DFT-r2SCAN run on tetragonal Au1 Cr2 Ni1 (P4/mmm, no. 123), +1.2% strain applied along the [110] axis finished: total magnetic moment per atom = 0.00 Bohr magnetons per atom
PBEsol+DMFT at 600 K with a fixed double counting, paramagnetic run on Fe5Ni2 (I4/mmm), double counting: fixed, bands: pbesol, kelvin: 600 finished: PM-state E_gap (DMFT) = 0.0 eV, DMFT long-time local moment along one axis in the paramagnetic state, maximum over sites = 1.96 μ_B, max. local √⟨m_z²⟩ (DMFT) = 2.47 μ_B
DFT-r2SCAN run on orthorhombic Ca7 N2 Tl3 (Cmmm, no. 65) finished: small-sphere absorption in water over the 400–700 nm range = 20 μm²/μm³, small-sphere absorption in water over the 700–1350 nm range = 11 μm²/μm³
DFT-r2SCAN run on orthorhombic Cd1 Pd2 Sr2 (Immm, no. 71) finished: calculated density = 6.53 g/cm^3, formation energy with respect to competing phases = -6 meV/atom, atomisation energy per atom = 3.18 eV per atom, density of states at the Fermi energy = 0.45 per eV per atom